## Na3O4P [#31]
r²SCAN+rVV10 results
net spin moment: 0.00 Bohr magnetons per atom

## AtKMgNiO6 [#149]
r²SCAN+U results
O 2p electron count per atom (filled states): 5.0
occupied O 2p band center relative to the valence band maximum: -2.34 eV